compound; symmetry; system; theory; result
monoclinic MnCoGe2; P21; double counting: fixed, bands: r2scan, kelvin: 600; r²SCAN+DMFT at 600 K with a fixed double counting; "relative resistivity variation (assumed scattering rate 1/τ → 0.1/τ) 3 %; paramagnetic DMFT electronic thermal conductivity at 600 K 5.9 W/m·K"
tetragonal MnCoAl2; I4/mmm; j: 0.88, double counting: fixed, bands: r2scan, kelvin: 600; r²SCAN+DMFT at 600 K with J = 0.88 eV and a fixed double counting; "relative resistivity variation (assumed scattering rate 1/τ → 0.1/τ) 16 %; DMFT power factor in the paramagnetic state at 600 K 0.5 μW/(cm K²); paramagnetic DMFT electronic thermal conductivity at 600 K 11.6 W/m·K"
Mn3Te; Cmcm; double counting: fixed, bands: r2scan, kelvin: 600; r²SCAN+DMFT at 600 K with a fixed double counting; "relative resistivity variation (assumed scattering rate 1/τ → 0.1/τ) 1 %; DMFT power factor in the paramagnetic state at 600 K 0.1 μW/(cm K²); paramagnetic DMFT electronic thermal conductivity at 600 K 4.8 W/m·K"